r2SCAN+rVV10 predicts that orthorhombic Na2ZnSn2S6 (Fdd2) has a nearest-neighbour bond length d(Zn–S) of 2.33 Å, a nearest-neighbour bond length d(Sn–S) of 2.37 Å and a nearest-neighbour bond length d(Na–S) of 2.81 Å. r2SCAN+rVV10 predicts that monoclinic CsSrZnCl5 (C2/c) has a nearest-neighbour bond length d(Zn–Cl) of 2.27 Å, a nearest-neighbour bond length d(Sr–Cl) of 2.75 Å and a nearest-neighbour bond length d(Cs–Cl) of 3.27 Å. r2SCAN gives Cr2CoIr5 (Amm2) a nearest-neighbour bond length d(Co–Ir) of 2.63 Å, a nearest-neighbour bond length d(Cr–Ir) of 2.63 Å and a shortest Ir–Ir distance of 2.64 Å. r2SCAN+rVV10 gives hexagonal NaSrSb (P-62m) a nearest-neighbour bond length d(Na–Sb) of 3.13 Å and a nearest-neighbour bond length d(Sr–Sb) of 3.43 Å. r2SCAN+rVV10 predicts that TlZnSbCl6 (P312) has a nearest-neighbour bond length d(Zn–Cl) of 2.47 Å, a nearest-neighbour bond length d(Sb–Cl) of 2.66 Å and a nearest-neighbour bond length d(Tl–Cl) of 3.15 Å. r2SCAN+rVV10 gives triclinic C14H22Cd2N6O12 (P-1) a nearest-neighbour bond length d(O–H) of 0.98 Å, a nearest-neighbour bond length d(C–H) of 1.08 Å, a nearest-neighbour bond length d(O–N) of 1.25 Å, a nearest-neighbour bond length d(C–O) of 1.26 Å, a nearest-neighbour bond length d(C–N) of 1.33 Å and a nearest-neighbour bond length d(Cd–N) of 2.23 Å. r2SCAN+U predicts that monoclinic Ca2YMoO6 (P21/c) has a nearest-neighbour bond length d(Mo–O) of 1.92 Å, a nearest-neighbour bond length d(Y–O) of 2.22 Å and a nearest-neighbour bond length d(Ca–O) of 2.31 Å. r2SCAN predicts that orthorhombic Sc2ZrIr (Pnma) has a nearest-neighbour bond length d(Zr–Ir) of 2.56 Å and a nearest-neighbour bond length d(Sc–Ir) of 2.68 Å. r2SCAN gives orthorhombic Ca2MgSe3 (Immm) a nearest-neighbour bond length d(Mg–Se) of 2.79 Å and a nearest-neighbour bond length d(Ca–Se) of 2.89 Å. r2SCAN gives monoclinic Ti4Au2Ga5 (P2/m) a nearest-neighbour bond length d(Au–Ga) of 2.58 Å, a shortest Ga–Ga distance of 2.67 Å and a nearest-neighbour bond length d(Ti–Ga) of 2.75 Å. r2SCAN predicts that orthorhombic Nb2NiRh3 (Cmmm) has a nearest-neighbour bond length d(Nb–Rh) of 2.62 Å and a nearest-neighbour bond length d(Nb–Ni) of 2.68 Å. r2SCAN gives Sc6PdIn5 (Cmmm) a nearest-neighbour bond length d(Sc–In) of 2.98 Å and a nearest-neighbour bond length d(Sc–Pd) of 3.03 Å.